First-principles data

| compound | symmetry | system | functional | result |
|---|---|---|---|---|
| orthorhombic RhYGe₂ | Immm | neutral point defect Va(Rh), Rh-rich growth conditions | r²SCAN | formation energy 2.6 eV |
| Mg(OH)Cl | P63mc | - | HSE06 | calculated least direct gap 5.94 eV; calculated band gap with spin-orbit coupling 5.90 eV |